Computed values

| Compound | Space group | Case | Method | Lattice thermal conductivity within one 100 nm grain (a) [W/(m K)] | Lattice thermal conductivity within one 100 nm grain (b) [W/(m K)] | Lattice thermal conductivity within one 100 nm grain (c) [W/(m K)] |
|---|---|---|---|---|---|---|
| calcium manganese nitride (Ca$_{2}$MnN$_{3}$) | P$\bar{1}$ | at 600 K | r²SCAN | 1.4 | 2.3 | 2.4 |
| strontium rhodium oxide (Sr$_{2}$RhO$_{4}$) | I4$_{1}$/acd | at 600 K | r²SCAN | 1.6 | 1.6 | 1.4 |
| silver chromium oxide (AgCr$_{3}$O$_{8}$) | C2/m | at 300 K | r2SCAN+U | 2.2 | 3.3 | 1.3 |
| intermetallic ScNbPd$_{2}$Sn$_{2}$ | Pmn2$_{1}$ | at 300 K | r²SCAN | 5.7 | 4.6 | 5.6 |
| iridarsenite (IrAs$_{2}$) | P2$_{1}$/c | at 600 K | r²SCAN | 7.4 | 8.5 | 8.2 |
| wurtzite MnSe | - | at 300 K | r²SCAN | 4.6 | 4.6 | 5.0 |
| Cu2SnSeS2 | Cmc21 | at 300 K | r²SCAN | 2.2 | 2.1 | 2.4 |
| Ba$_{2}$Gd(BO$_{3}$)$_{2}$Cl | P2$_{1}$/m | at 300 K | r²SCAN | 1.1 | 1.1 | 0.82 |